Computed values

When ordered Mg0.125Cd0.875O in Pm is calculated with DFT (PBEsol), the ⟨d⟩ from the Cd site to its 4 NNs is 2.193 Å.